DFT results

Task: estimate the DFT-r2SCAN result for the (103) surface of Nb3Au2 (I4/mmm) (ending in Nb over Nb and Au).
Answer: work function 3.7 eV

Q: What does DFT-r2SCAN give for NbV5Sn2 (P-4m2)?
A: The states at the Fermi level is 0.79 per eV per atom.

Q: What does r2SCAN+rVV10 shifted to the HSE06 gap give for CsCd₅Cl₁₁ (No. 12)?
A: The onset of direct absorption at 1 per μm is 4.90 eV, the theoretical onset above band gap is 0.45 eV, the onset of direct absorption at 10 per μm is 5.59 eV, the direct absorption at 589 nm is 0.00 per μm and the efficiency of an ideal solar cell 0.5 μm thick by direct absorption is 0.0 %.

Q: What does DFT (LDA) give for Rb₂Sc₂F₄BrCl₃ (No. 107)?
A: The energy of mixing from RbScF2Cl2 and RbScF2Br2 in the P4/mmm structure is 2.220 meV/atom.

Task: estimate the r2SCAN+rVV10 result for the cementite-type Cr₃C (010)/tetragonal Ag₄SiO₄ (110) interface.
Answer: shortest distance across 1.85 Å and interface dipole 0.375 eV

Q: What does DFT-r2SCAN give for BaMg₂CrN₄ (No. 31)?
A: The distance to the next valence band is 0.04 eV.

Task: estimate the DFT-r2SCAN result for PrFe4Sb12 (Im-3).
Answer: mean Bader basin volume (Pr) 21.8 Å³, mean Bader basin volume (Fe) 13.4 Å³ and mean Bader basin volume (Sb) 25.9 Å³

Task: estimate the DFT-r2SCAN result for RbNaPdF6 (P312).
Answer: formation energy -2.3 eV per atom

Q: What does r2SCAN+rVV10 give for ErAcPdSe₃ (No. 11)?
A: The hole mass (along b) is 0.36 m_e, the hole mass (at 2° from a) is 1.1 m_e and the hole mass (at 2° from the normal to the ab plane) is 3.4 m_e.

Measurements on Pb3O4 (P42/mbc) find a = 8.788, c = 6.551 Å.
Task: estimate the BLYP result for Pb₃O₄ (No. 135).
Answer: lattice constant a 9.240 Å and lattice constant c 6.893 Å

Q: What does r2SCAN+U give for Tl₃Mg₂VF₉ (No. 164)?
A: The mean Bader basin volume (Tl) is 23.8 Å³, the mean Bader basin volume (Mg) is 4.6 Å³, the mean Bader basin volume (V) is 10.1 Å³ and the mean Bader basin volume (F) is 13.1 Å³.

Q: What does DFT-r2SCAN give for ScAgIn2 (P4/mmm)?
A: The absorption of a small sphere in water (400 to 700 nm) is 16 μm²/μm³ and the absorption of a small sphere in water (700 to 1350 nm) is 6.4 μm²/μm³.

Q: What does DFT-r2SCAN give for tetragonal HfO₂ (temperature: 300 K)?
A: The frequency below which heat is carried (50%) is 158 cm-1 and the frequency below which heat is carried (90%) is 485 cm-1.

Q: What does r2SCAN+rVV10 give for H₄MnAs₃NS₆ (No. 146) (+2.25% equibiaxial strain in (0001), other strain components zero)?
A: The magnetic moment is 0.3 μB per atom.

Task: estimate the G0W0 with spin-orbit coupling result for ordered Hf₀.₈₇₅Zr₀.₁₂₅O₂ (No. 2).
Answer: theoretical band gap 6.0 eV

Q: What does r2SCAN+rVV10 give for K₂SrNpBr₈ (No. 10)?
A: The energy above hull is 89 meV/atom, the cohesive energy is 3.62 eV/atom, the density is 3.80 g/cm³ and the formation energy with spin-orbit coupling is -1.897 eV/atom.

Q: What does HSE06+BSE give for double perovskite Ba₂MgUO₆ (+3% (111) biaxial strain) (remark: doubtful)?
A: The binding energy of the lowest direct exciton is 1.630 eV.

Task: estimate the DFT-r2SCAN result for Mg2Zn3STe4 (R3m) (+1.5% biaxial strain in the (11-20) plane, other dimensions held).
Answer: static dielectric constant 9

Q: What does r2SCAN and r2SCAN+rVV10 give for K₂Pd₃Se₄ (No. 70)?
A: The static dielectric constant is 11.

Q: What does r2SCAN+rVV10 give for Cs2USe3 (C2/m)?
A: The mean Bader charge (Cs) is 0.77 e, the mean Bader charge (U) is 2.01 e and the mean Bader charge (Se) is -1.18 e.

Task: estimate the DFT-PBEsol result for ordered CdSiAs₁.₅P₀.₅ (No. 5).
Answer: formation energy -0.1 eV per atom

Q: What does DFT-r2SCAN give for BaGaSn (No. 194)?
A: The states at the Fermi level per eV per atom of its element (Ba 5d) is 0.62, the states at the Fermi level per eV per atom of its element (Ga 4s) is 0.042, the states at the Fermi level per eV per atom of its element (Ga 4p) is 0.33, the states at the Fermi level per eV per atom of its element (Sn 5s) is 0.012 and the states at the Fermi level per eV per atom of its element (Sn 5p) is 0.25.

Task: estimate the r2SCAN with HSE06 band edges result for the V_Sb defect in RhSbSe (No. 198) (growth conditions giving the lowest defect formation energy).
Answer: formation energy with Fermi level at valence band top (charge +3) 2.70 eV, formation energy with Fermi level at valence band top (charge +2) 2.12 eV, formation energy with Fermi level at valence band top (charge +1) 2.12 eV, formation energy with Fermi level at valence band top (charge 0) 2.74 eV, formation energy with Fermi level at valence band top (charge -1) 3.60 eV and formation energy with Fermi level at valence band top (charge -2) 4.54 eV

Task: estimate the r2SCAN, from the Fermi surface result for TiP-type HfP.
Answer: mean plasma frequency 3.31 eV